Calculated properties

1. InGa5AlSb7 (R3m, no. 160): PET-MAD-S 1.6 (machine-learned potential) unit-cell volume (hexagonal axes) 1253 Å³, number of formula units Z 3, volume per atom 29.84 Å³